Computed values

At the r2SCAN level, HgSe (space group R3m) shows a cell volume (hexagonal axes, Z = 9) of 532.4 Å³.